Calculated properties

| formula | symmetry | functional | result |
|---|---|---|---|
| chalcopyrite As2MgSn | - | r2SCAN, harmonic, at constant volume | Cv (r2SCAN, harmonic, T = 298 K) 93.2 J/(mol K) |
| Ba3IrIn3 | C2/m | r²SCAN | energy above the hull (EAH) 72 meV per atom; cohesive energy (E_coh) 3.40 eV atom⁻¹; total density of states (TDOS) at EF 0.61 per eV per atom; bare electronic specific heat coefficient γ 10.01 mJ/(mol K²); calculated density 6.52 g cm⁻³; formation energy with SOC -0.472 eV atom⁻¹ |